Computed values

With PET-MAD-S 1.6 (machine-learned potential), we obtain for orthorhombic ordered In0.75Al0.25As (Amm2, #38) a cell volume V of 431.1 Å³ and a number of atoms in the cell of 16.
With r2SCAN, we obtain for Ta3C2S (P63/mmc) a volume of the conventional unit cell (12 atoms) of 150.3 Å³.
With r2SCAN, we obtain for Sc4CoSb4 (P-43m) a unit-cell volume (9 atoms) of 212.9 Å³ and a volume per atom of 23.66 Å³.
Calculations on ZnSb2 (P41212) with HSE06 yield a cell volume V of 756.2 Å³ and a number of formula units Z of 8.
With PBEsol, we obtain for rhombohedral Sn3GeTe3Se (R3m, #160) a unit-cell volume (hexagonal axes) of 703.6 Å³ and a number of formula units Z of 3.
With r2SCAN+D4, we obtain for orthorhombic BiF5 (Immm, #71) a unit-cell volume of 222.7 Å³ and a number of formula units Z of 2.
Calculations on orthorhombic Ge2CSe6 (C222, #21) with PBE yield a conventional cell volume of 558.3 Å³, a number of atoms in the cell of 18 and a volume per atom of 31.02 Å³.
Calculations on L12 Pt3Ga (Pm-3m) with r2SCAN yield a cell volume (Z = 1) of 60.04 Å³.